crystal  symmetry  system  functional  remark  top optical phonon [cm⁻¹]
Ta₂NiIrPt₂Zn₂  C222, no. 21  -0.8% biaxial strain in the (001) plane  GGA-PBEsol  without LO-TO splitting  233